Simulation summary

Cu4CaSi2 in Cmmm by r2SCAN → energy above hull (E_hull) 32 meV atom⁻¹, cohesion energy 4.13 eV atom⁻¹, total density of states (TDOS) at E_F 0.32 per eV per atom, bare electronic specific heat coefficient γ 5.32 mJ/(mol K²), calculated density 5.63 g/cm³
YLa3O6 in R-3 by r²SCAN, harmonic, at constant volume → molar heat capacity at constant volume at 298 K (harmonic, r²SCAN) 213 J/(mol K)
glassy 42.9La2O3·57.1HfO2 by r²SCAN+rVV10 (remark: a learned potential made the glass) → vibrational entropy at 300 K 2.92 k_B per atom, zero-point vibrational energy 55.9 meV atom⁻¹
Mg3HgS4 in P-43m by PBEsol → lowest Γ-point phonon frequency excluding acoustic modes (imaginary reported as negative) 53.88 cm^-1, average high-frequency dielectric constant 5.133, average linear thermal expansion coefficient at room temperature 3.803 10⁻⁶/K, heat-capacity-weighted average of the mode Grüneisen parameters at room temperature 0.419, heat capacity at room temperature under constant pressure 178.72 J/(mol K), standard entropy at 298.15 K 241.68 J/(mol K)
Al2Co2AuFeTi2 in P-4m2, -0.75% biaxial strain in the (001) plane by PBEsol+DMFT → electronic specific heat coefficient 19.376 mJ/(mol K²)
glassy Si0.86Mg0.14O1.353N0.338 by r²SCAN+rVV10 (remark: a learned potential made the glass) → vibrational entropy at 300 K 1.59 k_B per atom, zero-point vibrational energy 103 meV atom⁻¹
Pt8Ni2V in C2/m by r2SCAN → energy above hull (E_hull) 32 meV atom⁻¹, cohesion energy 5.64 eV atom⁻¹, total density of states (TDOS) at E_F 0.99 per eV per atom, bare electronic specific heat coefficient γ 25.7 mJ/(mol K²), calculated density 18.14 g/cm³, formation energy with SOC -0.228 eV atom⁻¹
Y5BiTe5 in C2/m by r²SCAN+rVV10 → energy above hull (E_hull) 8 meV atom⁻¹, cohesion energy 4.91 eV atom⁻¹, total density of states (TDOS) at E_F 0.33 per eV per atom, bare electronic specific heat coefficient γ 8.6 mJ/(mol K²), calculated density 6.16 g/cm³, formation energy with SOC -1.557 eV atom⁻¹
SnInPd3Ni3 in Pm, +2% biaxial strain in the (010) plane by PBEsol+DMFT → electronic specific heat coefficient 12.864 mJ/(mol K²)
Co4IrRu in C2/m by PBEsol+DMFT → electronic specific heat coefficient 119.70 mJ/(mol K²)
Zr8C4O in P-4m2 by r2SCAN → C_V,m at 50 K 44 J/(mol K), C_V,m at 100 K 129 J/(mol K), C_V,m at 200 K 224 J/(mol K), C_V,m at 298 K 266 J/(mol K), C_V,m at 600 K 307 J/(mol K), C_V,m at 1000 K 318 J/(mol K)
K2Sb4S7 in C2/c by r²SCAN+rVV10 → C_V,m at 50 K 116 J/(mol K), C_V,m at 100 K 208 J/(mol K), C_V,m at 200 K 281 J/(mol K), C_V,m at 298 K 303 J/(mol K), C_V,m at 600 K 318 J/(mol K), C_V,m at 1000 K 322 J/(mol K)
CuSc in Pnma by r2SCAN → energy above hull (E_hull) 26 meV atom⁻¹, cohesion energy 4.21 eV atom⁻¹, total density of states (TDOS) at E_F 0.76 per eV per atom, bare electronic specific heat coefficient γ 3.56 mJ/(mol K²), calculated density 5.11 g/cm³
CoNiSr2O6 in I4/mmm by r²SCAN+U → energy above hull (E_hull) 107 meV atom⁻¹, total density of states (TDOS) at E_F 0.37 per eV per atom, bare electronic specific heat coefficient γ 8.7 mJ/(mol K²), calculated density 5.76 g/cm³
In2Au5Ge in P1 by r2SCAN → energy above hull (E_hull) 67 meV atom⁻¹, cohesion energy 3.30 eV atom⁻¹, total density of states (TDOS) at E_F 0.31 per eV per atom, bare electronic specific heat coefficient γ 5.76 mJ/(mol K²), calculated density 13.53 g/cm³, formation energy with SOC -0.077 eV atom⁻¹
CdHgSe2 in R3m by r²SCAN+rVV10 → entropy of lattice vibrations at 50 K 48.0 J/(mol K), entropy of lattice vibrations at 100 K 92.4 J/(mol K), entropy of lattice vibrations at 200 K 152.4 J/(mol K), entropy of lattice vibrations at 298 K 190.0 J/(mol K), entropy of lattice vibrations at 600 K 258.8 J/(mol K), entropy of lattice vibrations at 1000 K 309.6 J/(mol K)
Pt2VNb in P4/mmm by r2SCAN → energy above hull (E_hull) 42 meV atom⁻¹, cohesion energy 6.27 eV atom⁻¹, total density of states (TDOS) at E_F 0.54 per eV per atom, bare electronic specific heat coefficient γ 5.12 mJ/(mol K²), calculated density 14.68 g/cm³, formation energy with SOC -0.649 eV atom⁻¹
ScMnLa2Se5 in Cmc2_1 by r2SCAN → energy above hull (E_hull) 51 meV atom⁻¹, cohesion energy 5.00 eV atom⁻¹, total density of states (TDOS) at E_F 0.48 per eV per atom, bare electronic specific heat coefficient γ 10.08 mJ/(mol K²), calculated density 5.76 g/cm³
AuLaCaSi3 in Fmmm by r2SCAN → energy above hull (E_hull) 0.0 meV atom⁻¹, cohesion energy 4.71 eV atom⁻¹, total density of states (TDOS) at E_F 0.38 per eV per atom, bare electronic specific heat coefficient γ 5.40 mJ/(mol K²), calculated density 5.83 g/cm³, formation energy with SOC -0.816 eV atom⁻¹
GaIn2Mg7 in P3m1 by r2SCAN → energy above hull (E_hull) 47 meV atom⁻¹, cohesion energy 2.05 eV atom⁻¹, total density of states (TDOS) at E_F 0.32 per eV per atom, bare electronic specific heat coefficient γ 7.6 mJ/(mol K²), calculated density 3.35 g/cm³
RhLuH6 in R-3m by PBEsol → lowest Γ-point phonon frequency excluding acoustic modes (imaginary reported as negative) 61.80 cm^-1, average linear thermal expansion coefficient at room temperature 15.44 10⁻⁶/K, linear thermal expansivity normal to the c-axis at room temperature 35.26 10⁻⁶/K, α_c at room temperature -24.19 10⁻⁶/K, heat-capacity-weighted average of the mode Grüneisen parameters at room temperature 1.595, heat capacity at room temperature under constant pressure 96.88 J/(mol K)
La3Co in Cmcm by r2SCAN → energy above hull (E_hull) 78 meV atom⁻¹, cohesion energy 4.10 eV atom⁻¹, total density of states (TDOS) at E_F 1.22 per eV per atom, bare electronic specific heat coefficient γ 11.52 mJ/(mol K²), calculated density 6.45 g/cm³
Co8MnSc3 in R3m by r2SCAN → energy above hull (E_hull) 3 meV atom⁻¹, cohesion energy 4.68 eV atom⁻¹, total density of states (TDOS) at E_F 1.06 per eV per atom, bare electronic specific heat coefficient γ 29.9 mJ/(mol K²), calculated density 6.85 g/cm³
CuMn2Y in R3m, on the lattice of YMn2Zn by PBEsol+DMFT → electronic specific heat coefficient 3.436 mJ/(mol K²)